formula	symmetry	functional	axial thermal expansivity along a at T = 300 K from r²SCAN [ppm/°C]	coefficient of thermal expansion α_b in the b direction at 300 K calculated with r2SCAN [ppm/°C]	α_c (300 K, r²SCAN) [ppm/°C]
hexagonal aluminium diboride	#191	r²SCAN, quasi-harmonic to first order	6.2	6.2	18.6